Computed values

[r²SCAN] ZnBe2Te3 [Cc]: conduction-band Fröhlich electron–phonon coupling constant = 0.360, electron polaron binding energy = 14 meV, Fröhlich coupling constant α for holes = 0.393, binding energy E_pol of a hole polaron = 15 meV, effective LO phonon energy ħω_LO = 38 meV
[r2SCAN+rVV10 and r2SCAN] GeSe2 [#72]: conduction-band Fröhlich electron–phonon coupling constant = 0.492, electron polaron binding energy = 16 meV, electron polaron effective mass = 0.51 m_e, effective LO phonon energy ħω_LO = 32 meV
[r²SCAN] Rb3GaO3 [#12]: conduction-band Fröhlich electron–phonon coupling constant = 3.01, electron polaron binding energy = 109 meV, electron polaron effective mass = 0.73 m_e, Fröhlich coupling constant α for holes = 14.8, effective LO phonon energy ħω_LO = 35 meV
[r²SCAN] chalcopyrite MgSiN2 [#122]: conduction-band Fröhlich electron–phonon coupling constant = 0.931, electron polaron binding energy = 97 meV, electron polaron effective mass = 0.50 m_e, Fröhlich coupling constant α for holes = 1.85, binding energy E_pol of a hole polaron = 195 meV, h⁺ polaron eff. mass = 2.3 m_e
[r2SCAN+rVV10 and r2SCAN] BaAgBiTe3 [#11]: conduction-band Fröhlich electron–phonon coupling constant = 1.06, electron polaron binding energy = 17 meV, electron polaron effective mass = 0.36 m_e, Fröhlich coupling constant α for holes = 2.05, binding energy E_pol of a hole polaron = 33 meV
[r²SCAN] Mg2ZnSnF8 [#65]: conduction-band Fröhlich electron–phonon coupling constant = 4.66, electron polaron binding energy = 247 meV, electron polaron effective mass = 2.5 m_e, Fröhlich coupling constant α for holes = 8.59, effective LO phonon energy ħω_LO = 50 meV
[r2SCAN+rVV10 and r2SCAN] K3Al2As3 [#11]: conduction-band Fröhlich electron–phonon coupling constant = 1.08, electron polaron binding energy = 24 meV, electron polaron effective mass = 0.35 m_e, Fröhlich coupling constant α for holes = 2.14, binding energy E_pol of a hole polaron = 49 meV, h⁺ polaron eff. mass = 1.7 m_e
[r²SCAN] Sc3AlO6 [#148]: conduction-band Fröhlich electron–phonon coupling constant = 3.86, electron polaron binding energy = 366 meV, Fröhlich coupling constant α for holes = 3.63, binding energy E_pol of a hole polaron = 342 meV
[r2SCAN+rVV10 and r2SCAN] BaSe2S [#113]: conduction-band Fröhlich electron–phonon coupling constant = 1.50, electron polaron binding energy = 25 meV, electron polaron effective mass = 0.63 m_e, Fröhlich coupling constant α for holes = 2.68, binding energy E_pol of a hole polaron = 46 meV, h⁺ polaron eff. mass = 3.9 m_e
[r²SCAN] Ca2AgGaF8 [#65]: conduction-band Fröhlich electron–phonon coupling constant = 4.89, electron polaron binding energy = 212 meV, electron polaron effective mass = 2.3 m_e, Fröhlich coupling constant α for holes = 14.3, effective LO phonon energy ħω_LO = 40 meV
[r²SCAN] KSr(CO3)F [#187]: conduction-band Fröhlich electron–phonon coupling constant = 6.05, Fröhlich coupling constant α for holes = 12.8, effective LO phonon energy ħω_LO = 33 meV
[r²SCAN] monoclinic Y2O3 [#12]: conduction-band Fröhlich electron–phonon coupling constant = 3.26, electron polaron binding energy = 221 meV, Fröhlich coupling constant α for holes = 4.90, binding energy E_pol of a hole polaron = 339 meV, effective LO phonon energy ħω_LO = 64 meV
[r²SCAN] Mg2SiO4 [#122]: conduction-band Fröhlich electron–phonon coupling constant = 2.73, electron polaron binding energy = 172 meV, electron polaron effective mass = 0.72 m_e, Fröhlich coupling constant α for holes = 10.8, effective LO phonon energy ħω_LO = 61 meV
[r²SCAN] LaInO3 [P63cm]: conduction-band Fröhlich electron–phonon coupling constant = 1.67, electron polaron binding energy = 104 meV, electron polaron effective mass = 0.58 m_e, effective LO phonon energy ħω_LO = 61 meV
[r²SCAN] KIn(TeO3)2 [Pnma]: conduction-band Fröhlich electron–phonon coupling constant = 4.16, electron polaron binding energy = 193 meV, electron polaron effective mass = 5.1 m_e, Fröhlich coupling constant α for holes = 4.85, binding energy E_pol of a hole polaron = 225 meV, effective LO phonon energy ħω_LO = 44 meV
[r²SCAN] YBi2O4I [#123]: conduction-band Fröhlich electron–phonon coupling constant = 1.22, electron polaron binding energy = 51 meV, electron polaron effective mass = 0.29 m_e, effective LO phonon energy ħω_LO = 42 meV
[r²SCAN] Li2CaGeO4 [I-42m]: conduction-band Fröhlich electron–phonon coupling constant = 2.13, electron polaron binding energy = 152 meV, electron polaron effective mass = 0.74 m_e, Fröhlich coupling constant α for holes = 4.95, binding energy E_pol of a hole polaron = 368 meV, h⁺ polaron eff. mass = 9.9 m_e
[r2SCAN+rVV10 and r2SCAN] Zn3In2Te6 [#146]: conduction-band Fröhlich electron–phonon coupling constant = 0.316, electron polaron binding energy = 6.4 meV, electron polaron effective mass = 0.15 m_e, Fröhlich coupling constant α for holes = 0.668, binding energy E_pol of a hole polaron = 14 meV, h⁺ polaron eff. mass = 1.2 m_e
[r2SCAN+rVV10 and r2SCAN] Ba2GeS4 [Pnma]: conduction-band Fröhlich electron–phonon coupling constant = 2.76, electron polaron binding energy = 67 meV, electron polaron effective mass = 1.2 m_e, Fröhlich coupling constant α for holes = 3.37, binding energy E_pol of a hole polaron = 82 meV
[r²SCAN] YBiO3 [#15]: conduction-band Fröhlich electron–phonon coupling constant = 2.74, electron polaron binding energy = 130 meV, electron polaron effective mass = 1.2 m_e, effective LO phonon energy ħω_LO = 45 meV
[r²SCAN] Sr2La2O5 [#64]: conduction-band Fröhlich electron–phonon coupling constant = 3.84, electron polaron binding energy = 233 meV, electron polaron effective mass = 4.1 m_e, effective LO phonon energy ħω_LO = 57 meV
[r²SCAN] Sm2OSeF2 [#176]: conduction-band Fröhlich electron–phonon coupling constant = 2.25, electron polaron binding energy = 104 meV, electron polaron effective mass = 1.0 m_e, effective LO phonon energy ħω_LO = 45 meV
[r2SCAN+rVV10 and r2SCAN] NaYSe2 [#166]: conduction-band Fröhlich electron–phonon coupling constant = 1.68, electron polaron binding energy = 51 meV, electron polaron effective mass = 0.72 m_e, Fröhlich coupling constant α for holes = 1.86, binding energy E_pol of a hole polaron = 56 meV, h⁺ polaron eff. mass = 1.1 m_e
[r²SCAN] ZnAlAsS [#160]: conduction-band Fröhlich electron–phonon coupling constant = 0.383, electron polaron binding energy = 16 meV, electron polaron effective mass = 0.21 m_e, Fröhlich coupling constant α for holes = 0.633, binding energy E_pol of a hole polaron = 26 meV, h⁺ polaron eff. mass = 0.61 m_e